First-principles data

DFT-r2SCAN predicts that HfPdGe (Pnma) has an E_f of -0.87 eV atom⁻¹. Experimentally, TiB (Pnma) has a formation enthalpy of -160.25 kJ/mol (298 K). DFT-PBEsol predicts that TiB (titanium monoboride) (I4₁/amd) has an E_f of -0.87 eV atom⁻¹. DFT-r2SCAN predicts that LaRuBN (P4/nmm) has an E_f of -1.02 eV atom⁻¹. DFT-r2SCAN predicts that LiUAsO (P4/nmm) has an E_f of -1.94 eV atom⁻¹. optB88-vdW gives GaAlSb2 (C2/m) (remark: doubtful: it includes the strain energy of another functional's geometry) an E_f of -0.09 eV atom⁻¹. DFT-r2SCAN gives GaRhF6 (R-3) an E_f of -2.33 eV atom⁻¹. DFT-PBEsol predicts that Mg₂Ta₇V₂Be₃₂C₂₆ (P4/mmm) has an E_f of -0.32 eV atom⁻¹. MACE-MPA-0 (machine-learned potential) predicts that IrSi₂ (Fm3̄m) has an E_f of -0.52 eV atom⁻¹.